Within BLYP, zinc-blende MnS is found to have a highest phonon at Γ with LO-TO splitting of 304 cm⁻¹ and a LO phonon at Γ of 304 cm⁻¹.
Within r2SCAN+rVV10, GaSb is found to have a highest phonon at Γ with LO-TO splitting of 235 cm⁻¹ and a LO phonon at Γ of 235 cm⁻¹. In the lab, GaSb (F-43m) shows a zone-centre LO phonon of 240.3 cm⁻¹ (zincblende, 4.2 K, infrared reflection or Raman).